Hf3Zr2O10 (I4/mmm) by rSCAN => unit cell volume (30 atoms) 322.1 Å³
PbIF (Pnma) by r2SCAN+rVV10 => volume of the unit cell 322.8 Å³, number of formula units Z 4, volume per atom 26.90 Å³
cubic nickel disulfide by rev-vdW-DF2 => volume of the unit cell 176.2 Å³, number of atoms in the cell 12
Li2AgF3 (P-3m1) by SevenNet-0 (machine-learned potential) => unit cell volume (6 atoms) 63.42 Å³
Pa2Cu3Al (P6_3/mmc) by DFT (r2SCAN) => unit-cell volume (12 atoms) 204.1 Å³
full-Heusler TiFe2Si by r2SCAN+rVV10 => unit cell volume (16 atoms) 178.7 Å³
Ge2Bi2Se5 (P-3m1) by rev-vdW-DF2 => unit cell volume 235.0 Å³, number of atoms in the cell 9, volume per atom 26.11 Å³
Sn3GeO8 (Immm) by rigid-ion Morse (force field) => conventional cell volume 271.4 Å³, number of formula units Z 2, volume per atom 11.31 Å³
Zr4RhGa (I422) by DFT (r2SCAN) => unit cell volume 238.9 Å³, number of atoms in the cell 12, volume per atom 19.91 Å³
K33OF31 (R3m) by r2SCAN+rVV10 => volume of the conventional unit cell (hexagonal axes, 195 atoms) 3652 Å³, volume per atom 18.73 Å³
Heusler Mn2VAl (Fm-3m) by rVV10 => conventional cell volume (16 atoms) 197.6 Å³
Sr2SbSnBi (P2_1/m) by DFT (PBEsol) => unit cell volume (10 atoms) 359.2 Å³
Mg2InSbN4 (Pmn2_1) by DFT (r2SCAN) => unit cell volume 222.7 Å³, number of formula units Z 2, volume per atom 13.92 Å³
rutile magnesium fluoride (P4_2/mnm) by DFT (PBEsol) => unit cell volume 66.00 Å³, number of atoms in the cell 6, volume per atom 11.00 Å³
In5AlSb4As2 (P3m1) by hybrid DFT (HSE06) => volume of the unit cell 381.8 Å³, number of formula units Z 1
VCr2B2 (P4_2/mnm) by DFT (r2SCAN) => unit cell volume (Z = 4) 182.0 Å³
LiZrAs (P6_3/mmc) by DFT (r2SCAN) => unit cell volume 96.84 Å³, number of atoms in the cell 6
MoN (molybdenum mononitride) (P6_3/mmc) by DFT (r2SCAN) => unit cell volume 79.89 Å³, number of formula units Z 4, volume per atom 9.986 Å³
Al5PAs4 (Imm2) by DFT (PBEsol) => unit cell volume (20 atoms) 448.0 Å³
Rb2KNpO5 (Immm) by DFT (r2SCAN) => unit cell volume 350.1 Å³, number of atoms in the cell 18
Li2AcAlTeSe2S (P1) by MACE-MPA-0 (machine-learned potential) => conventional cell volume (Z = 1) 198.9 Å³
Ba2Si(BF4)2F6 (P-1) by DFT (r2SCAN) => cell volume (19 atoms) 241.1 Å³, volume per atom 12.69 Å³
AgGaSnSe4 (I-4) by HSE06+D3 => cell volume (14 atoms) 359.9 Å³, volume per atom 25.71 Å³
Zr7N8 (P-3m1) by DFT (r2SCAN) => unit cell volume 577.8 Å³, number of formula units Z 3